DFT results

antiperovskite PbSr3O (Pm-3m) was studied in DFT (PBEsol), where its cell volume equals 133.9 Å³ and its number of atoms in the cell equals 5.
ScGaNAs (P3m1) was studied in DFT (PBEsol), where its volume of the conventional unit cell (4 atoms) equals 71.46 Å³.
Au3Ni (P4/mmm) was studied in DFT (PBEsol), where its unit cell volume equals 61.28 Å³ and its number of formula units Z equals 1.
AlGaP2 (Pmc21) was studied in GFN1-xTB (tight binding), where its volume of the unit cell equals 175.4 Å³ and its number of formula units Z equals 2.
Within DFT-LDA, Sn2TeS6 (P-31m) is found to have a unit cell volume of 199.4 Å³, a number of formula units Z of 1 and a volume per atom of 22.16 Å³.
Within r²SCAN-L, ZrTiFe4Zn40 (F-43m) is found to have a cell volume V of 2626 Å³, a number of formula units Z of 4 and a volume per atom of 14.27 Å³.
Within WC, PdCu4Sn (F-43m) is found to have a unit cell volume of 326.1 Å³ and a number of formula units Z of 4.
Within r2SCAN meta-GGA, CuMn3 (Pm-3m) is found to have a unit cell volume (4 atoms) of 55.00 Å³.
mackinawite (FeS) was studied in rVV10, where its unit cell volume (4 atoms) equals 65.52 Å³ and its volume per atom equals 16.38 Å³.
Within DFT (PBE), ordered In0.25Ga0.75Sb (Pm) is found to have a unit-cell volume (8 atoms) of 252.6 Å³.
Within DFT (PBEsol), Sc4Ir2CuAgAl8 (Cm) is found to have a volume of the conventional unit cell (32 atoms) of 540.3 Å³.
Within PBE+U, FeNa2S2O6 (C2/m) is found to have a unit cell volume of 282.9 Å³ and a number of atoms in the cell of 22.
CrOCl (Pmmn) was studied in r2SCAN meta-GGA, where its conventional cell volume equals 98.88 Å³ and its number of atoms in the cell equals 6.
Within HSE06 hybrid DFT, Ba3SiO5 (P-43m) is found to have a conventional cell volume (Z = 1) of 164.9 Å³.
Within HSE12s, Mg5Eu (P6/mmm) is found to have a volume of the unit cell (Z = 1) of 167.3 Å³ and a volume per atom of 27.89 Å³.
SnAl2Ti5 (Fmmm) was studied in r2SCAN meta-GGA, where its conventional cell volume (64 atoms) equals 1118 Å³.
Ga5Al2As3Sb4 (R3m) was studied in PET-OMat-S (machine-learned potential), where its unit cell volume (hexagonal axes, Z = 3) equals 1146 Å³.
CdHgSTe (R3m) was studied in DFT (PBEsol), where its cell volume (hexagonal axes) equals 354.4 Å³ and its number of formula units Z equals 3.
Sc2MoAl5 (I4mm) was studied in r2SCAN meta-GGA, where its unit cell volume equals 272.4 Å³, its number of atoms in the cell equals 16 and its volume per atom equals 17.03 Å³.
Within AM05, TaW (Cmme) is found to have a unit cell volume of 131.9 Å³, a number of formula units Z of 4 and a volume per atom of 16.48 Å³.
Within r2SCAN meta-GGA, LaMgZn2Si2 (P-3m1) is found to have a cell volume of 114.6 Å³ and a number of formula units Z of 1.
Within DFT-LDA, BaSnO3 (R-3c) (remark: doubtful) is found to have a unit cell volume (hexagonal axes) of 407.8 Å³, a number of formula units Z of 6 and a volume per atom of 13.59 Å³.
Within WC, CdCaSrS3 (C2/c) is found to have a cell volume V of 550.2 Å³ and a number of formula units Z of 4.
Within PET-OMat-S (machine-learned potential), Ti2SiV (P4/mmm) is found to have a conventional cell volume of 58.90 Å³, a number of formula units Z of 1 and a volume per atom of 14.72 Å³.
La2GeTe (R-3m) was studied in r²SCAN+rVV10, where its cell volume V (hexagonal axes, Z = 3) equals 390.6 Å³ and its volume per atom equals 32.55 Å³.
InMn3N (Pm-3m) was studied in DFT (PBE), where its volume of the unit cell (5 atoms) equals 58.37 Å³.
Within DFT (PBEsol), NaCl-type ZrS is found to have a unit cell volume of 137.3 Å³, a number of atoms in the cell of 8 and a volume per atom of 17.17 Å³.
Within r²SCAN+D3(BJ), VSn2Se5S (Cm) is found to have a volume of the conventional unit cell (18 atoms) of 433.9 Å³.
Within DFT-LDA, 1T-TiTe2 (P-3m1) is found to have a unit-cell volume of 76.10 Å³ and a number of formula units Z of 1.
Within HISS, GaTiSc2C (P4/mmm) is found to have a volume of the conventional unit cell of 81.42 Å³ and a number of formula units Z of 1.
Ru3Zr2Si (P-3m1) was studied in DFT (PBEsol), where its cell volume (6 atoms) equals 92.20 Å³.
hexagonal RuHfP was studied in r2SCAN meta-GGA, where its unit-cell volume (Z = 3) equals 134.0 Å³.